Simulation summary

Calculations on ordered Mg₀.₅Zn₀.₅Pd in P4/mmm with DFT (r2SCAN) yield an E_form of -0.66 eV atom⁻¹.
Calculations on O vacancy in Sr2CaO3 in P-3m1 (site 2d at 1/3 2/3 0.85) with DD-RSH-CAM (remark: further charges may be stable) yield a trap level Et − Ev (2+/1+) of 3.22 eV, a trap depth Ec − Et (2+/1+) of 3.27 eV, a trap level Et − Ev (1+/0) of 4.89 eV and a trap depth Ec − Et (1+/0) of 1.60 eV.
Calculations on ThCN in C2/m with DFT (r2SCAN) yield an average net Bader charge per Th atom of 2.48 e, an average net Bader charge per C atom of -0.74 e and an average net Bader charge per N atom of -1.73 e.
With hybrid DFT (HSE06), we obtain for Rb2CaCeS4 in P2/m a theoretical band-gap energy of 2.12 eV.
Calculations on electrons as charge carriers in In₂MgSe₂S₂ in R3̄m with r2SCAN+SOC yield an absolute Seebeck coefficient S(T = 900 K) at doping level N = 1e+18 cm⁻³ of -419 uV/K, an absolute Seebeck coefficient S(T = 900 K) at doping level N = 1e+19 cm⁻³ of -229 uV/K and an absolute Seebeck coefficient S(T = 900 K) at doping level N = 1e+20 cm⁻³ of -83 uV/K.
With DFT-PBEsol, we obtain for In₃BAs₂Sb₂(010) in Cm (d_slab = 6.3 Å) a γ_surf of 0.52 J/m2.
With r2SCAN shifted to the HSE06 gap, we obtain for Zr₂HfMg₃N₆ in C2/m a principal refractive index at 589 nm (axis inclined 36° to c) of 2.68, a refractive index along the b axis at 589 nm of 2.92 and a n (λ = 589 nm, E at 48° to a) of 2.93.
With DFT (r2SCAN), we obtain for Mg6CuIn2 in P-62m an unscreened intraband plasma energy of 5.67 eV, a lowest bare plasma energy over all polarisations of 5.10 eV, a lowest-energy plasmon of 11.39 eV, a LSPR quality factor −ε′/ε″ (λ = 633 nm) of 1.1, a solar energy absorption of an opaque layer of 21 % and a T_vis of a 10 nm film of 16 %.
With hybrid DFT (HSE06), we obtain for N in an interstitial position in glassy O-Al-Hf (25 at.% Al and 12.5 at.% Hf, balance O) (avg. over sites) (remark: this method failed its lab check; a learned potential made the glass) a trap level Et − Ev (2-/3-) of 2.86 eV, a trap depth Ec − Et (2-/3-) of 2.87 eV, a trap level Et − Ev (1+/1-) of 2.17 eV, a trap depth Ec − Et (1+/1-) of 3.56 eV, a trap level Et − Ev (1-/3-) of 3.23 eV and a trap depth Ec − Et (1-/3-) of 2.50 eV.
Calculations on Ta3Sn in Pm-3n with DFT-PBEsol yield a modulus of rigidity of 35 GPa and a Young's modulus of elasticity of 98 GPa.
Calculations on Sc₂Se₃O₉ in P6₃/m (at a temperature of 300 K) with DFT (r2SCAN) yield a median vg (heat carriers, highest-κ direction) of 2.1 km/s.
Calculations on crystalline NbTaN₂ on a-Al₂O₃, interfacial oxygen 2 nm⁻² with r2SCAN with HSE06 band edges (remark: a learned potential made the glass; doubtful) yield a φBp of 4.10 eV.
With DFT (r2SCAN), we obtain for AlFe₉La₂ in Cmmm a lanthanum 5d occupation number per atom of 2.6, an occupied La 5d band centre relative to EF of -2.36 eV, a lanthanum 4f occupation number per atom of 0.2, an occupied La 4f band centre relative to EF of -1.55 eV, an iron 3d occupation number per atom of 6.7 and an occupied Fe 3d band centre relative to EF of -2.36 eV.
With DFT (r2SCAN), we obtain for α-Zn₂BaP₂ a K0 of 67 GPa.
With DFT (r2SCAN), we obtain for GaInCa₂P₂ in P4mm (pressure: 3 GPa) a softest optical mode frequency at q = 0 (negative if unstable) of 66.61 1/cm.
With r2SCAN with HSE06 band edges, we obtain for a S-site vacancy in HgCu₂GeSe₂S₂ in C2 (under the most favorable growth conditions for the defect) a formation energy with the Fermi level at midgap of 0.85 eV.